First-principles data

Formula, Space group, measured, Functional, Result
Sc₃C₄, No. 83, -, "a learned potential, harmonic, at constant volume, without any electrons' part, on a structure that the potential relaxed and DFT didn't", harmonic heat capacity at 298 K by a learned potential 124.6 J/(mol K)
rhombohedral BiI3, R-3, heat capacity 105.6 J/(mol K) (298 K), r2SCAN+rVV10, isochoric heat capacity (50 K) 69.2 J/(mol K); isochoric heat capacity (100 K) 89.6 J/(mol K); isochoric heat capacity (200 K) 97.2 J/(mol K); isochoric heat capacity (298 K) 98.4 J/(mol K); isochoric heat capacity (600 K) 99.6 J/(mol K); isochoric heat capacity (1000 K) 99.6 J/(mol K)
TlV₂O₆, No. 12, -, r2SCAN meta-GGA, energy above hull 72 meV/atom; cohesive energy 5.25 eV/atom; states at Fermi level 0.38 per eV per atom; unenhanced Sommerfeld coefficient 8.10 mJ/(mol K²); density 5.12 g/cm³; formation energy with spin-orbit coupling -2.071 eV/atom
Sr₃PtGa₂, No. 62, -, r2SCAN meta-GGA, energy above hull 48 meV/atom; cohesive energy 3.41 eV/atom; states at Fermi level 0.79 per eV per atom; unenhanced Sommerfeld coefficient 11.10 mJ/(mol K²); density 5.40 g/cm³; formation energy with spin-orbit coupling -0.608 eV/atom
Sc₄RuIr, No. 123, -, r2SCAN meta-GGA, energy above hull 80 meV/atom; cohesive energy 5.53 eV/atom; states at Fermi level 0.64 per eV per atom; unenhanced Sommerfeld coefficient 9.00 mJ/(mol K²); density 6.46 g/cm³; formation energy with spin-orbit coupling -0.602 eV/atom
Y₂Fe₃Si₅, No. 128, -, r2SCAN meta-GGA, energy above hull 6 meV/atom; cohesive energy 5.11 eV/atom; states at Fermi level 0.26 per eV per atom; unenhanced Sommerfeld coefficient 6.2 mJ/(mol K²); density 5.52 g/cm³
ordered BaPd₃As₀.₅P₀.₅, No. 166, -, r2SCAN meta-GGA, energy above hull 28 meV/atom; cohesive energy 4.27 eV/atom; states at Fermi level 0.50 per eV per atom; unenhanced Sommerfeld coefficient 5.90 mJ/(mol K²); density 8.06 g/cm³
HfNiP, No. 187, -, PBEsol+DMFT, electronic heat capacity coefficient γ 4.218 mJ/(mol K²)